Calculations on the Sr-La-Ni-Ga compound Sr2LaNi4Ga2 in No. 12 with r²SCAN yield a reflectance at 450 nm of 51 %, a reflectance at 550 nm of 52 %, a reflectance at 633 nm of 54 % and a reflectance at 650 nm of 55 %.

Calculations on the Ba-Rh compound Ba2Rh3 in No. 64 with r²SCAN yield a reflectance at 450 nm of 50 %, a reflectance at 550 nm of 53 %, a reflectance at 633 nm of 56 % and a reflectance at 650 nm of 57 %.

With r²SCAN, we obtain for the Co-Ni-Ga compound CoNiGa2 in No. 123 a reflectance at 450 nm of 42 %, a reflectance at 550 nm of 39 %, a reflectance at 633 nm of 44 % and a reflectance at 650 nm of 44 %.

With r²SCAN, we obtain for the Cu-Ga compound Cu18Ga in No. 148 a reflectance at 450 nm of 57 %, a reflectance at 550 nm of 67 %, a reflectance at 633 nm of 74 % and a reflectance at 650 nm of 77 %.

Calculations on Ca2Rh4GeAs3 in No. 115 with r²SCAN yield a reflectance at 450 nm of 42 %, a reflectance at 550 nm of 50 %, a reflectance at 633 nm of 60 % and a reflectance at 650 nm of 61 %.

Calculations on BaAgAuSb2 in P4/nmm with r2SCAN+rVV10 yield a reflectance at 450 nm of 46 %, a reflectance at 550 nm of 42 %, a reflectance at 633 nm of 40 % and a reflectance at 650 nm of 40 %.

With r²SCAN, we obtain for ThCr2Si2-type BaRh2As2 a reflectance at 450 nm of 38 %, a reflectance at 550 nm of 39 %, a reflectance at 633 nm of 40 % and a reflectance at 650 nm of 41 %.

With r2SCAN+rVV10, we obtain for AuSn3Sb2 (gold tin antimonide) in No. 71 a reflectance at 450 nm of 80 %, a reflectance at 550 nm of 80 %, a reflectance at 633 nm of 82 % and a reflectance at 650 nm of 82 %.

With r2SCAN+rVV10, we obtain for Ac2Ni2I (actinium nickel iodide) in No. 187 a reflectance at 450 nm of 42 %, a reflectance at 550 nm of 44 %, a reflectance at 633 nm of 44 % and a reflectance at 650 nm of 46 %.

Calculations on the Mg-Rh-Ag compound Mg3Rh2Ag in No. 65 with r²SCAN yield a reflectance at 450 nm of 50 %, a reflectance at 550 nm of 60 %, a reflectance at 633 nm of 63 % and a reflectance at 650 nm of 64 %.

Calculations on Ti4AlC3 in P63/mmc with r²SCAN yield a reflectance at 450 nm of 47 %, a reflectance at 550 nm of 49 %, a reflectance at 633 nm of 53 % and a reflectance at 650 nm of 52 %.

Calculations on the Zr-Al compound Zr5Al in No. 123 with r²SCAN yield a reflectance at 450 nm of 51 %, a reflectance at 550 nm of 55 %, a reflectance at 633 nm of 58 % and a reflectance at 650 nm of 59 %.